Calculated properties

r²SCAN+rVV10 predicts that Ba6AuAs2 (space group C2/m) has a calculated layer band gap of 0.00 eV.